First-principles data

r²SCAN+U+rVV10 gives Cs2CdMnBr6 (R-3m) a unit-cell volume (hexagonal axes) of 1955 Å³ and a number of atoms in the cell of 60.
r²SCAN predicts that HfTi2SiC4 (P3m1) has a unit cell volume of 104.3 Å³ and a number of atoms in the cell of 8.
GGA-PBE predicts that Mg4ZnHg3Se2Te6 (Cm) has a volume of the conventional unit cell of 1050 Å³, a number of atoms in the cell of 32 and a volume per atom of 32.81 Å³.
LDA predicts that Ta4Pt (R-3m) has a unit cell volume (hexagonal axes, Z = 3) of 248.4 Å³ and a volume per atom of 16.56 Å³.
r²SCAN gives AuInS2 (P63/mmc) a volume of the unit cell (8 atoms) of 190.7 Å³.
r²SCAN predicts that LiLaIrIn4 (P4/mmm) has a unit cell volume of 167.5 Å³ and a number of atoms in the cell of 7.
optB86b-vdW predicts that B3S3Cl3 (P63/m) has a conventional cell volume of 438.7 Å³ and a number of formula units Z of 2.
r²SCAN gives RuCoNiAl3 (P3m1) a volume of the unit cell (6 atoms) of 72.65 Å³.
PET-MAD-S 1.6 (machine-learned potential) predicts that La6SnSiC2 (Fm-3m) has a volume of the unit cell of 1087 Å³ and a number of atoms in the cell of 40.
GGA-PBEsol predicts that NbCo (Pmma) has a unit cell volume (Z = 2) of 54.64 Å³ and a volume per atom of 13.66 Å³.
GGA-PBEsol predicts that Ir3S8 (R-3) has a conventional cell volume (hexagonal axes, 33 atoms) of 535.0 Å³.
r²SCAN gives ZrTiCu (I4mm) a unit cell volume of 103.3 Å³ and a number of atoms in the cell of 6.
SOGGA predicts that Cs2CeBr6 (P-3m1) has a unit cell volume (9 atoms) of 324.7 Å³.
PET-OMat-S (machine-learned potential) predicts that Co5NiCu10 (Amm2) has a volume of the conventional unit cell of 367.2 Å³ and a number of atoms in the cell of 32.
GGA-PBEsol gives HgZnSe2 (Cm) (remark: doubtful: it relaxed to a cell whose proportions differ from the given one's by over 8%) a unit-cell volume of 204.6 Å³ and a number of atoms in the cell of 8.
r²SCAN predicts that Rb2AgRhF6 (Fm-3m) has a volume of the conventional unit cell of 653.3 Å³ and a number of atoms in the cell of 40.